Computed values

## LiSrAs (No. 194)
r2SCAN results
electronic permittivity: 7.52

## Y2(SO4)3 (C222)
r2SCAN results
electronic permittivity: 2.54
lowest optical vibration at Γ: 32 cm⁻¹
highest vibration at Γ, with the longitudinal shift: 1243 cm⁻¹

## Cs2Mo3O9(TeO3) (No. 173)
r2SCAN results
electronic permittivity: 4.12
lowest optical vibration at Γ: 28 cm⁻¹
highest vibration at Γ, with the longitudinal shift: 947 cm⁻¹
mean frequency of the polar vibrations: 96 cm⁻¹

## Na2GaAlSi2O8 (No. 4)
r2SCAN results
electronic permittivity: 2.47
lowest optical vibration at Γ: 24 cm⁻¹
highest vibration at Γ, with the longitudinal shift: 1104 cm⁻¹
mean frequency of the polar vibrations: 86 cm⁻¹

## Ba2B3S6Br (R32)
HSE06 results
electronic permittivity: 3.44
lowest optical vibration at Γ: 34 cm⁻¹
highest vibration at Γ, with the longitudinal shift: 971 cm⁻¹

## LiF (No. 194)
r2SCAN results
electronic permittivity: 1.86
lowest optical vibration at Γ: 248 cm⁻¹
highest vibration at Γ, with the longitudinal shift: 681 cm⁻¹
mean frequency of the polar vibrations: 316 cm⁻¹
lab value: LiF (Fm-3m): electronic permittivity = 1.92 (square of refractive index)

## antiferroelectric NaCN (Pmmn)
r2SCAN results
electronic permittivity: 2.20
lowest optical vibration: 62 cm⁻¹
highest vibration at Γ, with the longitudinal shift: 2155 cm⁻¹
frequency of Na in step with its own copies: 162 cm⁻¹

## ScBiPo3 (No. 12)
r2SCAN results
electronic permittivity: 19.48

## Hg2As3F (No. 15)
r2SCAN results
electronic permittivity: 10.84

## Pb2ThGe2O8 (No. 166)
r2SCAN results
electronic permittivity: 4.82

## RbHClF (No. 31)
r2SCAN results
electronic permittivity: 2.05
lowest optical vibration at Γ: 37 cm⁻¹
highest vibration at Γ, with the longitudinal shift: 2684 cm⁻¹
mean frequency of the polar vibrations: 68 cm⁻¹

## NaZn2InTe4 (I-42m)
r2SCAN results
electronic permittivity: 7.09

## BiThO3(IO3) (No. 29)
r2SCAN results
electronic permittivity: 5.07

## LiBaLaCl6 (P3)
r2SCAN results
electronic permittivity: 3.36

## CaBiO2Cl (No. 11)
HSE06 results
electronic permittivity: 3.59
lowest optical vibration at Γ: 64 cm⁻¹
highest vibration at Γ, with the longitudinal shift: 632 cm⁻¹

## ScTaS4 (No. 13)
r2SCAN results
electronic permittivity: 8.88